Simulation summary

r²SCAN+rVV10 gives I-42m Cu2HgSiTe4(110) on Ama2 Sr2GeSe4(100) a work of separation W$_{sep}$ of 0.567 J/m^2, a minimum interfacial distance of 2.28 Å and an interface dipole of 0.931 eV.

r²SCAN+rVV10 gives a-Ge$_{0.3}$Te$_{0.26}$S$_{0.24}$Se$_{0.2}$ (remark: a learned potential made the glass) an optical relative permittivity ε$_{opt}$ of 7.90 and a relative permittivity ε$_{r}$ (static) of 12.3.

HSE06 gives Na$_{3}$CaCrRe$_{3}$B$_{8}$P$_{16}$ in R3m, rhombohedral a D$_{calc}$ of 4.77 g/cm³ and a decomposition energy (negative if stable) of 99 meV per atom.

r²SCAN+rVV10 gives Cs$_{3}$HClF in P2$_{1}$/m, monoclinic a shortest Cs–F bond length of 2.75 Å, a shortest Cs–H bond length of 2.97 Å and a shortest Cs–Cl bond length of 3.47 Å.

r²SCAN+rVV10 predicts that In(SH)Se in Cmc2$_{1}$, orthorhombic has an occupied Se 4p band centre relative to the VBM of -1.99 eV, a sulfur 3p occupation number per atom of 4.5 and an occupied S 3p band centre relative to the VBM of -3.15 eV.

HSE06 gives Rb$_{4}$AgAuP$_{2}$ in C2/m, monoclinic a calculated minimum vertical gap between the valence and conduction bands of 1.61 eV, a calculated band gap with SOC of 1.57 eV and a calculated minimum direct band gap with spin-orbit coupling of 1.57 eV.

r2SCAN gives BaSn$_{3}$ in P6$_{3}$/mmc, hexagonal a ħω_max of 18 meV.

r²SCAN+rVV10 and r²SCAN predicts that CuGa$_{2}$AsTe$_{2}$ in I-4m2, tetragonal (remark: signs depend on the cell's orientation) has a piezoelectric constant e$_{15}$ of -0.14 C/m2 and a piezoelectric constant e$_{31}$ of -0.14 C/m2.

r2SCAN gives Pu$_{3}$PtIn$_{3}$Ge$_{2}$ in P-62m, hexagonal a shortest Pt–In bond length of 2.83 Å, a shortest In–Ge bond length of 2.85 Å and a shortest Pu–Pt bond length of 3.05 Å.

r²SCAN+rVV10 gives RbNa$_{2}$Au$_{3}$As$_{2}$ in R-3m, rhombohedral a root-mean-square displacement of rubidium along the c axis at 298 K of 0.129 Å, a u$_{rms}$ of Rb perpendicular to c at 298 K of 0.143 Å, a root-mean-square displacement of sodium along the c axis at 298 K of 0.146 Å, a u$_{rms}$ of Na perpendicular to c at 298 K of 0.187 Å, a root-mean-square displacement of gold along the c axis at 298 K of 0.133 Å and a u$_{rms}$ of Au perpendicular to c at 298 K of 0.132 Å.

HSE06 + SOC predicts that GaN/In0.25Al0.5625Ga0.1875N on GaN(0001) has a conduction band offset E$_{c}$(In$_{0.25}$Al$_{0.5625}$Ga$_{0.1875}$N) − E$_{c}$(GaN) of -0.0826 eV, a calculated bandgap of GaN of 3.22 eV and a calculated bandgap of In$_{0.25}$Al$_{0.5625}$Ga$_{0.1875}$N of 3.20 eV.

HSE06 gives RbTl$_{2}$PaF$_{8}$ in I-4m2, tetragonal a calculated minimum vertical gap between the valence and conduction bands of 4.90 eV, a calculated band gap with SOC of 4.63 eV and a calculated minimum direct band gap with spin-orbit coupling of 4.70 eV.

r2SCAN gives NdCdPO in R-3m, rhombohedral an ab-plane effective electron mass of 0.75 mₑ and an effective electron mass in the c direction of 1.1 mₑ.

HSE06 gives zinc-blende ZnTe an a-axis lattice constant of 6.144 Å, a D$_{calc}$ of 5.526 g/cm³, a mean distance to the closest neighbouring atom of 2.661 Å, a minimum first-shell coordination distance d$_{min}$ of Te of 2.661 Å and a longest Te–neighbour distance in the first coordination sphere of 2.661 Å. Measurements on ZnTe (F-43m) find a = 6.103 Å (cubic) and a density of 5.72 g/cm³ (cubic, 298 K).

r²SCAN+rVV10 shifted to the HSE06 gap predicts that Tl$_{2}$Cu$_{2}$ThSe$_{4}$ in C2/m, monoclinic has a calculated absorption threshold measured from the band-gap energy of 0.27 eV, an absorption threshold for vertical transitions at α = 10 μm⁻¹ of 2.72 eV, an α at 589 nm (direct transitions only) of 1.5 per μm and a photovoltaic efficiency limit of a 0.5 μm film from direct optical transitions of 18.5 %.

r2SCAN gives CaCo$_{6}$P$_{4}$ in P-6m2, hexagonal a plasma energy of 1.55 eV, a root mean square (RMS) electron velocity on the Fermi surface of 1.70 ×10⁵ m/s, a product of electrical resistivity ρ and carrier mean free path λ of 39.0 ×10⁻¹⁶ Ω m², an ω$_{p}$,min of 1.04 eV, a maximum plasma frequency of 2.24 eV and a product of resistivity and electron mean free path along the most favourable axis of 19.9 ×10⁻¹⁶ Ω m².

r2SCAN predicts that Y$_{5}$S$_{4}$ in R-3m, rhombohedral has an unscreened Drude ħω_p of 3.35 eV, a minimum Drude plasma frequency over polarization directions of 2.64 eV, a lowest-energy plasmon of 12.97 eV, a plasmonic FOM (−Re ε/Im ε) at 633 nm of 1.5, a fraction of incident sunlight absorbed by an opaque specimen of 34 % and a visible transmittance T$_{vis}$ at a film thickness of 10 nm of 63 %.

HSE06 gives Mg4Zn3O7 in C2/m (remark: or more) a minimum vertical separation between the two lowest conduction bands near the CBM (HSE06) of 3 eV.

r2SCAN gives InHf2(PO4)3 in R-3c a hydrostatic pressure coefficient of the energy gap of -2.2 meV/GPa, a calculated ∂E$_{g}$/∂(ln V) of 0.28 eV, a calculated rate of change of the minimum vertical gap with the natural logarithm of volume of 0.28 eV and an incompressibility K of 131 GPa.

r²SCAN+U gives Ni3InIO8 in R-3m a net magnetic moment μ of 0.0 μB per atom.

r²SCAN+rVV10 gives GdPoI in Pmmn, orthorhombic a net magnetic moment μ of 0.0 μB per atom.

r²SCAN+U+rVV10 predicts that Mn2PtBr8 in C2/m has an effective hole mass m$_{h}$ parallel to [101] of 2.8 mₑ, a hole effective mass at 26° from the c axis of 4.5 mₑ and an effective mass of holes in the b direction of 6.3 mₑ.

r²SCAN+rVV10 predicts that ordered Ba$_{0.5}$Ca$_{0.5}$S in P4/nmm, tetragonal has a V/N of 28 Å³/atom.

PBEsol predicts that Ni2CuIn in Fm-3m has a calculated band gap of 0.0 eV.

PET-OMat-S (machine-learned potential) gives AgTi$_{4}$ in I4/mmm, tetragonal (under +1.5% shear between [100] and [001]) a min. optical phonon freq. at Γ (imag. as negative) of 91.94 cm^-1.

HSE06 gives paramontroseite VO2 in Pnma (+1% biaxial strain in the (001) plane) a highest spin magnetic moment among all atomic sites of 0.893 Bohr magnetons, an E(ε) − E(0) of 1.902 meV per atom and an average of the two in-plane principal stresses (tension taken as positive) of 2.937 GPa.

r2SCAN predicts that BaPdIn$_{4}$ in Cmcm, orthorhombic has an indium 5p occupation number per atom of 2.1 and an occupied In 5p band center relative to the Fermi level of -2.60 eV.

r²SCAN+rVV10 gives ordered Sn$_{0.5}$Ge$_{0.5}$S in P2$_{1}$/m, monoclinic an average Bader volume of Sn of 22.3 Å³, an average Bader volume of Ge of 18.8 Å³ and an average Bader volume of S of 25.3 Å³.

r²SCAN+rVV10 gives aluminum thiophosphate (AlPS$_{4}$) in P2$_{1}$/c, monoclinic a hydrostatic pressure coefficient of the energy gap of -119 meV/GPa, a calculated ∂E$_{g}$/∂(ln V) of 1.88 eV, a calculated rate of change of the minimum vertical gap with the natural logarithm of volume of 1.81 eV and an incompressibility K of 15.7 GPa.

r2SCAN predicts that VW$_{7}$ in P4/mmm, tetragonal has a DOS at the Fermi level (SOC included) of 0.34 per eV per atom and a binding energy per atom relative to free atoms (SOC included) of 7.28 eV per atom.

PET-OMAD-S (machine-learned potential) gives LaSi$_{2}$Ge$_{3}$ in Imm2, orthorhombic a G$_{Hill}$ of 47.80 GPa, an aggregate Young's modulus Y (VRH) of 118.8 GPa, a highest Γ-point phonon frequency of the simulation cell of 301.7 cm^-1, an E$_{mix}$ (ref. LaGe$_{5}$ and LaSi$_{5}$, both Immm) of 2.831 meV per atom, a ν$_{VRH}$ of 0.242 and a longitudinal sound speed in the polycrystalline material of 4.879 km s⁻¹.

r2SCAN gives Hf$_{2}$TiO$_{6}$ in P4$_{2}$/mnm, tetragonal an ab-plane effective electron mass of 4.5 mₑ and an effective electron mass in the c direction of 2.4 mₑ.